First-principles data

Task: estimate the DFT (r2SCAN) result for SnPdAg$_2$ (space group #156).
Answer: unit cell volume 74.51 Å³ and number of atoms in the cell 4

Q: What does SevenNet-0 (machine-learned potential) give for Pd$_2$PtHf (space group #123)?
A: The conventional cell volume (Z = 1) is 65.06 Å³ and the volume per atom is 16.27 Å³.

Q: What does DFT (PBE) give for ZrSi$_3$O$_8$ (space group #65)?
A: The conventional cell volume is 223.6 Å³, the number of atoms in the cell is 24 and the volume per atom is 9.318 Å³.

Task: estimate the DFT (LDA) result for LiICl2 (space group R-3m).
Answer: unit cell volume (hexagonal axes) 345.0 Å³, number of formula units Z 3 and volume per atom 28.75 Å³

Task: estimate the r2SCAN+rVV10 result for YAcGaN3 (space group C2/c).
Answer: cell volume (48 atoms) 727.7 Å³

Q: What does r2SCAN+U give for Ni$_2$Ag$_4$F$_9$ (space group #15)?
A: The volume of the unit cell is 842.4 Å³, the number of formula units Z is 4 and the volume per atom is 14.04 Å³.

Task: estimate the MACE-MPA-0 (machine-learned potential) result for Ag$_3$IBr$_2$ (space group #164).
Answer: volume of the conventional unit cell (6 atoms) 158.6 Å³

Task: estimate the MACE-MPA-0 (machine-learned potential) result for TaTiO$_4$ (space group #14).
Answer: volume of the conventional unit cell (Z = 4) 272.8 Å³

Task: estimate the SevenNet-l3i5 (machine-learned potential) result for Cu2FeSnSe4 (space group I-42m).
Answer: conventional cell volume 376.0 Å³ and number of formula units Z 2

Q: What does DFT (PBEsol) give for orthorhombic iron tetraboride?
A: The unit-cell volume is 70.38 Å³, the number of formula units Z is 2 and the volume per atom is 7.038 Å³.

Q: What does PET-OMat-S (machine-learned potential) give for GaLa$_2$Li$_2$Si$_2$ (space group #36)?
A: The conventional cell volume (28 atoms) is 608.3 Å³.

Q: What does DFT (LDA) give for AuNiMn$_2$ (space group #123)?
A: The cell volume V (4 atoms) is 52.46 Å³ and the volume per atom is 13.12 Å³.

Task: estimate the DFT (r2SCAN) result for Ni$_2$Co (space group #62).
Answer: unit-cell volume 127.1 Å³ and number of formula units Z 4

Q: What does Stillinger-Weber (force field) give for ordered Cd$_{0.75}$Hg$_{0.25}$Te (space group #215)?
A: The cell volume is 271.3 Å³ and the number of atoms in the cell is 8.

Q: What does PET-OMat-S (machine-learned potential) give for AgMn$_2$Hf$_3$ (space group #123)?
A: The volume of the conventional unit cell is 103.5 Å³ and the number of atoms in the cell is 6.

Task: estimate the SevenNet-0 (machine-learned potential) result for ordered Ta$_{0.25}$Nb$_{0.75}$C (space group #221).
Answer: conventional cell volume 91.07 Å³ and number of atoms in the cell 8

Q: What does DFT (r2SCAN) give for PuNd$_3$N$_4$ (space group #13)?
A: The volume of the conventional unit cell is 264.5 Å³ and the number of formula units Z is 2.

Task: estimate the DFT (r2SCAN) result for Ba2Ta7O9S (space group P4/nmm).
Answer: unit cell volume 551.8 Å³ and number of formula units Z 2

Task: estimate the DFT (r2SCAN) result for Al$_2$SiSeS$_4$ (space group #44).
Answer: unit cell volume (Z = 2) 365.1 Å³ and volume per atom 22.82 Å³

Q: What does MACE-MPA-0 (machine-learned potential) give for Ti3In2Al (space group P4/mmm)?
A: The unit cell volume is 108.4 Å³ and the number of formula units Z is 1.

Q: What does DFT (r2SCAN) give for InNbCo$_2$ (space group #123)?
A: The unit cell volume is 60.12 Å³ and the number of formula units Z is 1.

Task: estimate the rigid-ion Morse (force field) result for orthorhombic CaTiO3 (space group Pnma).
Answer: cell volume 224.7 Å³ and number of atoms in the cell 20

Q: What does DFT (PBE) give for Cr8Ni12B6Sn3 (space group Fm-3m)?
A: The unit cell volume is 1269 Å³ and the number of formula units Z is 4.

Q: What does r2SCAN+rVV10 give for AgRuO$_5$P (space group #15)?
A: The unit cell volume is 365.4 Å³, the number of atoms in the cell is 32 and the volume per atom is 11.42 Å³.